Computed values

ZnCd₂MgTeS₃ [Cm, no. 8] was studied in SCAN+rVV10, where its volume of the unit cell equals 399.5 Å³ and its number of formula units Z equals 2. Sc2SnO5 [Cmcm] was studied in GGA-PBEsol, where its volume of the conventional unit cell (32 atoms) equals 427.6 Å³. Hf3Fe4In [C2/m] was studied in HSEsol, where its volume of the unit cell equals 233.3 Å³ and its number of formula units Z equals 2. Within GGA-PBEsol, TiBaO₃ [C2/m, no. 12] is found to have a conventional cell volume (20 atoms) of 321.6 Å³. Cd₄SSeTe₂ [P3m1, no. 156] was studied in r²SCAN, where its unit cell volume equals 248.2 Å³ and its number of formula units Z equals 1. PtYbGe [Pnma, no. 62] was studied in r²SCAN, where its unit cell volume (12 atoms) equals 229.3 Å³ and its volume per atom equals 19.11 Å³. ordered Sc₀.₂₅In₀.₂₅Al₀.₅N [R3m, no. 160] was studied in GGA-PBEsol, where its conventional cell volume (hexagonal axes, 24 atoms) equals 242.2 Å³. Tc₂Ge [I4/mmm, no. 139] was studied in r²SCAN, where its cell volume V equals 83.52 Å³ and its number of atoms in the cell equals 6. Within r²SCAN, AcH₂ [Fm3̄m, no. 225] is found to have a cell volume (Z = 4) of 207.4 Å³. SnPd₉Sb₂ [P4/mmm, no. 123] was studied in r²SCAN, where its unit cell volume (Z = 1) equals 194.0 Å³. Within GGA-PBEsol, Rh₈CuK₇Rb₁₆Cl₄₈ [Cm, no. 8] is found to have a volume of the conventional unit cell (Z = 2) of 5018 Å³ and a volume per atom of 31.36 Å³. Sn₆InCo₄ [I4̄2m, no. 121] was studied in r²SCAN, where its volume of the conventional unit cell (Z = 2) equals 411.8 Å³ and its volume per atom equals 18.72 Å³. Within r²SCAN, Al₈Bi₈SrBa₁₅O₄₈ [R3m, no. 160] is found to have a conventional cell volume (hexagonal axes) of 3319 Å³ and a number of formula units Z of 3. Co₉Ti₂Ta [P3̄m1, no. 164] was studied in EAM (force field), where its conventional cell volume (Z = 1) equals 150.7 Å³. Within EAM (force field), AlAg₂Ti [Fm3̄m, no. 225] is found to have a cell volume of 286.9 Å³, a number of atoms in the cell of 16 and a volume per atom of 17.93 Å³. Within GGA-PBE, SnHfSrBaO₆ [P4₂/m, no. 84] is found to have a unit cell volume of 285.3 Å³, a number of atoms in the cell of 20 and a volume per atom of 14.26 Å³. ordered Ge₀.₃₇₅Si₀.₆₂₅ [Pm, no. 6] was studied in GFN1-xTB (tight binding), where its unit cell volume (16 atoms) equals 364.6 Å³. GaY₂Sc₃N₆ [P6̄m2, no. 187] was studied in OFR2, where its unit cell volume equals 171.0 Å³, its number of formula units Z equals 1 and its volume per atom equals 14.25 Å³. Within TPSS, ZrSiC2 [P3m1] is found to have a conventional cell volume of 53.63 Å³, a number of formula units Z of 1 and a volume per atom of 13.41 Å³. TaMgLi₃O₅ [Cm, no. 8] was studied in r²SCAN, where its cell volume V equals 186.8 Å³, its number of atoms in the cell equals 20 and its volume per atom equals 9.340 Å³. Within MEAM (force field), fcc Cu is found to have a unit-cell volume (4 atoms) of 47.18 Å³ and a volume per atom of 11.79 Å³. Within r²SCAN+rVV10, BeKAs [P4/nmm, no. 129] is found to have a unit cell volume (6 atoms) of 125.0 Å³. wurtzite GaN [P6₃mc, no. 186] was studied in GFN1-xTB (tight binding), where its volume of the unit cell equals 51.84 Å³ and its number of atoms in the cell equals 4. Al4PSb2As [Pmm2] was studied in r²SCAN, where its unit cell volume (8 atoms) equals 202.9 Å³ and its volume per atom equals 25.37 Å³. Within HSE06, cubic ZrMgF₆ is found to have a volume of the unit cell (Z = 4) of 509.4 Å³. Within r²SCAN+U, GaCrF6 [R-3] is found to have a unit-cell volume (hexagonal axes, Z = 3) of 278.6 Å³ and a volume per atom of 11.61 Å³. CdSn₂SeTe₂ [C2, no. 5] was studied in GGA-PBEsol, where its unit cell volume equals 337.0 Å³ and its number of formula units Z equals 2. Within r²SCAN, WVC₂ [P6₃/mmc, no. 194] is found to have a cell volume of 79.76 Å³ and a number of formula units Z of 2. Sn₂Mg₂SSe₃ [Pmm2, no. 25] was studied in GGA-PBEsol, where its volume of the unit cell equals 184.4 Å³, its number of formula units Z equals 1 and its volume per atom equals 23.05 Å³. Rb3Ag3As2 [R-3m] was studied in GGA-PBEsol, where its unit cell volume (hexagonal axes, 24 atoms) equals 697.1 Å³ and its volume per atom equals 29.05 Å³. ZrTiSi2O8 [P1] was studied in GGA-PBEsol (remark: doubtful), where its unit-cell volume equals 219.2 Å³, its number of formula units Z equals 1 and its volume per atom equals 18.27 Å³. Within r²SCAN, Hf₂ScSb [I4̄, no. 82] is found to have a unit cell volume of 725.8 Å³, a number of formula units Z of 8 and a volume per atom of 22.68 Å³.